{"compound": "Cs2AuN3", "space_group": "P4/mbm, No. 127", "method": "r²SCAN+rVV10", "volume of the conventional unit cell [Å³]": 316.2, "number of atoms in the cell": 12}
{"compound": "Ca2WN2", "space_group": "C2/m, No. 12", "method": "SevenNet-0 (machine-learned potential)", "unit cell volume [Å³]": 336.0, "number of atoms in the cell": 20}
{"compound": "Rh5Sn", "space_group": "Cmmm, No. 65", "method": "PET-OMAD-S (machine-learned potential)", "unit cell volume (12 atoms) [Å³]": 172.4, "volume per atom [Å³]": 14.36}
{"compound": "LaNiRuGe2", "space_group": "I-4m2", "method": "r2SCAN", "volume of the conventional unit cell [Å³]": 180.9, "number of formula units Z": 2}
{"compound": "Al3B4N7", "space_group": "Cm, No. 8", "method": "r²SCAN+rVV10", "cell volume V [Å³]": 300.8, "number of atoms in the cell": 28}
{"compound": "TaPt2", "space_group": "P-3m1", "method": "r2SCAN", "volume of the unit cell (Z = 2) [Å³]": 97.38}
{"compound": "RhAsSe", "space_group": "P213, No. 198", "method": "r²SCAN+D3(BJ)+SOC", "volume of the conventional unit cell (Z = 4) [Å³]": 209.5}
{"compound": "LaAu", "space_group": "Pm-3m", "method": "BEEF-vdW", "volume of the unit cell (Z = 1) [Å³]": 55.49}
{"compound": "RuIr", "space_group": "P-6m2", "method": "PBEsol", "conventional cell volume [Å³]": 27.36, "number of atoms in the cell": 2}
{"compound": "V3Mn2Co", "space_group": "P4/mmm, No. 123", "method": "r2SCAN", "remark": "doubtful: the cell isn't fully relaxed", "unit cell volume [Å³]": 75.74, "number of formula units Z": 1}
{"compound": "KBiTi2O6", "space_group": "Fm-3m, No. 225", "method": "MACE-MPA-0 (machine-learned potential)", "cell volume [Å³]": 481.9, "number of formula units Z": 4}
{"compound": "LiScAuAl", "space_group": "F-43m", "method": "PBEsol", "volume of the conventional unit cell (Z = 4) [Å³]": 257.6, "volume per atom [Å³]": 16.10}
{"compound": "AgCuIn2Te4", "space_group": "I-42m", "method": "PBEsol", "unit cell volume [Å³]": 499.6, "number of atoms in the cell": 16}
{"compound": "CdThMo3O12", "space_group": "P63/m, No. 176", "method": "r2SCAN", "unit cell volume (Z = 2) [Å³]": 532.4}
{"compound": "CaZn2", "space_group": "Imma, No. 74", "method": "r²SCAN, at 300 K with vibrations", "cell volume (12 atoms) [Å³]": 252.5}
{"compound": "Sn2GeS4", "space_group": "Cm", "method": "r²SCAN+rVV10", "volume of the conventional unit cell [Å³]": 375.2, "number of atoms in the cell": 14, "volume per atom [Å³]": 26.80}
{"compound": "RhAuCuZn", "space_group": "F-43m", "method": "r2SCAN", "unit-cell volume (Z = 4) [Å³]": 221.1}
{"compound": "HfZrTi2Si8", "space_group": "Amm2, No. 38", "method": "PBEsol", "unit cell volume [Å³]": 360.3, "number of formula units Z": 2, "volume per atom [Å³]": 15.01}
{"compound": "HfNbC2", "space_group": "C2/c, No. 15", "method": "PBE", "conventional cell volume [Å³]": 379.0, "number of atoms in the cell": 32}
{"compound": "Sn7C", "space_group": "Pm, No. 6", "method": "PBEsol", "cell volume [Å³]": 232.8, "number of formula units Z": 1}
{"compound": "Mn2Mo3O8", "space_group": "P63mc", "method": "HSEsol", "conventional cell volume (Z = 2) [Å³]": 289.6, "volume per atom [Å³]": 11.14}
{"compound": "Pr2PdO4", "space_group": "I4/mmm, No. 139", "method": "r2SCAN", "unit cell volume (Z = 2) [Å³]": 202.9}
{"compound": "TaGeSi", "space_group": "P3212, No. 153", "method": "r2SCAN", "unit cell volume (9 atoms) [Å³]": 136.9}
{"compound": "Tl2MgVF6", "space_group": "Fm-3m, No. 225", "method": "r²SCAN+U", "unit-cell volume [Å³]": 564.4, "number of atoms in the cell": 40}